Computed values

Ta2FeRh9 (space group P4/mmm) was studied in r2SCAN, where its plasma frequency equals 4.99 eV, its rms Fermi velocity equals 4.69 ×10⁵ m/s, its resistivity times mean free path equals 10.0 ×10⁻¹⁶ Ω m², its lowest plasma frequency equals 4.24 eV, its highest plasma frequency equals 5.32 eV and its resistivity times mean free path along best axis equals 8.84 ×10⁻¹⁶ Ω m².

MgCu2 (space group Fd-3m) was studied in r2SCAN, where its energy of formation equals -0.13 eV per atom. In the lab, it shows a formation enthalpy of -33.55 kJ/mol, or -0.1159 eV/atom (298 K).

BaVS3 (space group Cmc21) was studied in r2SCAN, where its net moment equals 0.00 μB per atom.

Within HSEsol, Cd3ZnSe4 (space group R3m) (at 4 GPa) is found to have a lowest optical phonon at the zone centre (negative if imaginary) of 23.42 cm⁻¹.

ilmenite-type lithium metaarsenate (at 600 K) was studied in r2SCAN, where its lattice thermal conductivity (a) equals 12 W/(m K), its lattice thermal conductivity (b) equals 12 W/(m K) and its lattice thermal conductivity (c) equals 3.4 W/(m K).

The (211) surface of CsCl-type CsI (space group Pm-3m) (ending in half a plane of CsI over CsI) was studied in r²SCAN+rVV10, where its surface energy equals 0.23 J/m².

Within r2SCAN, YRh3Si7 (space group R-3c) is found to have a net moment of 0.00 μB per atom.

VRuO4 (space group Cmmm) (on the lattice of TaRuO4) was studied in PBEsol (remark: doubtful), where its lowest optical phonon at the zone centre (negative if imaginary) equals -358.1 cm⁻¹.

The point defect H_i in La2ZnPdO6 (space group P21/c) (in equilibrium with the phases into which the crystal would decompose) was studied in r²SCAN with HSE06 band edges, where its formation energy with Fermi level at valence band top (charge +1) equals -0.49 eV, its formation energy with Fermi level at valence band top (charge 0) equals 1.86 eV and its formation energy with Fermi level at valence band top (charge -1) equals 4.63 eV.

Within r²SCAN+U, MgV4O10 (space group P-1) is found to have a field gradient Vzz (Mg) of 2.33 ×10²¹ V/m², a field gradient's asymmetry (Mg) of 0.68, a quadrupole coupling size (Mg) of 11.2 MHz and a highest NQR line (Mg) of 3.13 MHz.

Within r2SCAN, Li2CdGeSe3Te (space group Cm) is found to have a theoretical band gap of 1.44 eV.

W3O8 (space group Pbam) was studied in r²SCAN+U, where its bulk modulus equals 193 GPa.

Ti4RuRh (space group P4/mmm) was studied in AM05, where its volume equals 14.9 Å³ per atom.

Within r²SCAN+rVV10 shifted to the HSE06 gap, NaNpH2Cl8 (space group P-1) is found to have a refractive index at long wavelengths of 1.77, an electronic permittivity of 3.15, a refractive index at 589 nm of 1.83, a birefringence at long wavelengths of 0.064, a birefringence at 589 nm of 0.080 and an onset of direct absorption at 1 per μm of 3.50 eV.

Within BEEF-vdW, Y4BiP2Se (space group P2/m) is found to have an energy of formation of -1.49 eV per atom.

Within r²SCAN + SOC, holes in CuSn2As3 (space group Cc) (remark: The undoped crystal's own electrons and holes change the coefficient by 10 μV/K or more up to 10¹⁹ per cm³ at 300 K, up to 10²⁰ at 600 K and up to 10²⁰ at 900 K, and the second set's often at heavier doping and lower temperature too. Those values, of which some even have their sign reversed, hang on the overlap, and on giving electrons and holes the same relaxation time. r2SCAN can close a real gap) is found to have a Seebeck coefficient at 900 K (doping 1e+18 per cm³) of -65 μV/K, a Seebeck coefficient at 900 K (doping 1e+19 per cm³) of -55 μV/K, a Seebeck coefficient at 900 K (doping 1e+20 per cm³) of 49 μV/K and a Seebeck coefficient at 900 K (doping 1e+21 per cm³) of 88 μV/K.